Calculated properties

With SG4, we obtain for AlGaS2Se [Cm] a hole eff. mass (directional harmonic avg.) of 0.957 m_e, a Voigt–Reuss–Hill shear modulus of 21.51 GPa, a VRH Young's modulus of 52.58 GPa, a Poisson's ratio (Voigt–Reuss–Hill average) of 0.222 and a longitudinal sound speed in the polycrystalline material of 4.105 km s⁻¹. Calculations on TiSi4C5 [Imm2] with AK13 yield a hole eff. mass (directional harmonic avg.) of 0.905 m_e. Calculations on Cs2ZnSn [Cmcm] with PBEsol yield a hole eff. mass (directional harmonic avg.) of 0.644 m_e, a Voigt–Reuss–Hill shear modulus of 4.78 GPa, a VRH Young's modulus of 12.71 GPa, a highest phonon frequency at q = 0 for the cell used in the calculation of 233.1 1/cm, a Poisson's ratio (Voigt–Reuss–Hill average) of 0.328 and a longitudinal sound speed in the polycrystalline material of 2.044 km s⁻¹. With r2SCAN+rVV10, we obtain for BiGaO2S [P4mm] a hole eff. mass (directional harmonic avg.) of 0.700 m_e. Calculations on RbKCl2 [Fm-3m] with r²SCAN yield a hole eff. mass (directional harmonic avg.) of 1.448 m_e. Calculations on β-PbO [Pbcm] (+1.6% uniaxial strain along [001]) with rev-vdW-DF2 (remark: doubtful) yield a hole eff. mass (directional harmonic avg.) of 2.026 m_e. Calculations on GeSc2Te [I-42d] with PBEsol yield a hole eff. mass (directional harmonic avg.) of 0.703 m_e. With PBEsol, we obtain for BaFGeSc [P4/nmm] (remark: doubtful) a hole eff. mass (directional harmonic avg.) of 0.985 m_e. Calculations on Hf2MgO5 [Cmcm] with PBEsol (remark: doubtful) yield a hole eff. mass (directional harmonic avg.) of 1.014 m_e. With r2SCAN+rVV10, we obtain for Ra2S3Sr [Immm] (remark: doubtful) a hole eff. mass (directional harmonic avg.) of 0.744 m_e. With PBEsol+D3(BJ), we obtain for Al4Se4BrClI2 [P1] (on the lattice of Al4Te4BrClI2) (remark: doubtful) a hole eff. mass (directional harmonic avg.) of 1.088 m_e. With HSE06, we obtain for Cl6IrNaRb2 [I4/m] (remark: doubtful) a hole eff. mass (directional harmonic avg.) of 2.991 m_e. With optB88-vdW, we obtain for S4SiSr2 [P2_1/m] a hole eff. mass (directional harmonic avg.) of 0.773 m_e. With r2SCAN+D3(BJ), we obtain for Ba2H2S [P-3m1] a hole eff. mass (directional harmonic avg.) of 0.720 m_e. With rVV10, we obtain for Ca2PbI6 [P-31m] a hole eff. mass (directional harmonic avg.) of 1.102 m_e, a Voigt–Reuss–Hill shear modulus of 7.97 GPa, a VRH Young's modulus of 20.59 GPa, a C11 of 31.91 GPa and a C12 of 10.29 GPa. With PBEsol, we obtain for tetragonal scheelite bismuth vanadate a hole eff. mass (directional harmonic avg.) of 1.158 m_e. With HISS, we obtain for Cs3LaSc2S6 [Cm] (remark: doubtful) a hole eff. mass (directional harmonic avg.) of 0.739 m_e. Calculations on Br2Cl2I4K3Rb [P1] with r²SCAN (remark: doubtful) yield a hole eff. mass (directional harmonic avg.) of 2.076 m_e. Calculations on orthorhombic potassium niobate (+1.5% [001]/[100] shear strain) with mBJ (remark: doubtful) yield a hole eff. mass (directional harmonic avg.) of 1.950 m_e. Calculations on Ce4O3S5 [P-43m] with PBEsol yield a hole eff. mass (directional harmonic avg.) of 0.952 m_e and a highest phonon frequency at q = 0 for the cell used in the calculation of 351.4 1/cm. With mBEEF, we obtain for C26H8Br2F14N2O4 [P-1] (P = 1 GPa) (remark: doubtful) a hole eff. mass (directional harmonic avg.) of 4.982 m_e. Calculations on GeSe6SiSn [C2] with PBEsol+D3(BJ) (remark: doubtful) yield a hole eff. mass (directional harmonic avg.) of 1.020 m_e. With rev-vdW-DF2, we obtain for C7GeSi6 [I-4m2] a hole eff. mass (directional harmonic avg.) of 0.503 m_e. With LAK, we obtain for BaGeHIn [P3m1] a hole eff. mass (directional harmonic avg.) of 0.115 m_e. With HISS, we obtain for Cu2CdSnTeS3 [Cm] a hole eff. mass (directional harmonic avg.) of 0.395 m_e and an alloy formation enthalpy from the I-42m parent compounds Cu2CdSnTe4 and Cu2CdSnS4 of 30.20 meV per atom. Calculations on Ga2O7Si2 [C2/m] with mBJ (remark: doubtful) yield a hole eff. mass (directional harmonic avg.) of 2.019 m_e. Calculations on magnesium cyanamide [R-3m] (under uniaxial strain of -1% in the [0001] direction) with rev-vdW-DF2 yield a hole eff. mass (directional harmonic avg.) of 1.187 m_e, a strain energy E_s of 1.280 meV per atom and a stress along the uniaxial loading direction (positive for tension) of -3.526 GPa. With r²SCAN, we obtain for NaLiWO4 [I-4] (remark: doubtful) a hole eff. mass (directional harmonic avg.) of 6.377 m_e. With HSE06, we obtain for C2Cu2N2SSe [P3m1] (1:1 superlattice) a hole eff. mass (directional harmonic avg.) of 0.629 m_e. Calculations on In2AlGa3Se6 [Cm] with rev-vdW-DF2 yield a hole eff. mass (directional harmonic avg.) of 2.110 m_e and an alloy formation enthalpy from the C2/m parent compounds InGa2Se3 and InAl2Se3 of -2.783 meV per atom. With r²SCAN, we obtain for CuLiS3Si [P1] (2:2 superlattice) a hole eff. mass (directional harmonic avg.) of 0.983 m_e. With r2SCAN+D3(BJ)-ATM, we obtain for C4H10N4O2 [P2_1/c] (remark: doubtful) a hole eff. mass (directional harmonic avg.) of 5.695 m_e.